With r2SCAN+U, we obtain for orthorhombic sodium manganese dioxide (element: Na) an energy relative to competing phases after complete removal of sodium of 193 meV atom⁻¹.